Computed values

r2SCAN gives TaNb$_2$VN [P4/mmm] a states at Fermi level with spin-orbit coupling of 0.42 per eV per atom and a cohesive energy with spin-orbit coupling of 6.54 eV/atom. r2SCAN predicts that Sr$_2$BaBN$_3$ [P4/mmm] has a density of 4.536 g/cm³, a mean distance to the nearest neighbour of 2.023 Å, a lattice constant a of 3.954 Å, a lattice constant c of 8.558 Å and a mean distance from the Ba site to its 6 nearest neighbours of 2.840 Å. PET-OMAD-S (machine-learned potential) gives CdZn$_5$S$_5$Se [P3m1] a shear modulus (Hill average) of 28.84 GPa, a Young's modulus (Hill average) of 76.08 GPa, an elastic constant C11 of 108.8 GPa, an elastic constant C12 of 53.18 GPa, an elastic constant C13 of 42.64 GPa and an elastic constant C33 of 136.1 GPa. r2SCAN+rVV10 gives ordered Cs$_{0.8}$Rb$_{0.2}$Cl [Immm] a nearest neighbours (Rb–Cl) of 3.30 Å and a nearest neighbours (Cs–Cl) of 3.42 Å. r2SCAN+rVV10 predicts that Sr$_2$ZnSbN [P2$_1$/m] has a mean electron mass of 0.75 m_e. HSE06 predicts that conduction electrons in Tb$_3$WB$_7$ [Cmcm] has a Seebeck coefficient at 300 K (doping 1e+18 per cm³) of -18 μV/K, a Seebeck coefficient at 300 K (doping 1e+19 per cm³) of -19 μV/K, a Seebeck coefficient at 300 K (doping 1e+20 per cm³) of -27 μV/K and a Seebeck coefficient at 300 K (doping 1e+21 per cm³) of -29 μV/K. r2SCAN with HSE06 band edges predicts that the O self-interstitial ($\mathrm{O_{i}}$) in monoclinic lanthanum tantalate (remark: further charges may be stable) has a zero phonon line (hole capture at charge -2) of 2.52 eV, a relaxation energy (hole capture at charge -2) of 1.66 eV, an emission peak if radiative (hole capture at charge -2) of 0.85 eV and an emission width at 300 K (hole capture at charge -2) of 0.71 eV. r2SCAN+rVV10 predicts that C$_{19}$H$_{15}$O$_2$P [P$\bar{1}$] has a field gradient Vzz (P) of -13.1 ×10²¹ V/m² and a field gradient's asymmetry (P) of 0.08.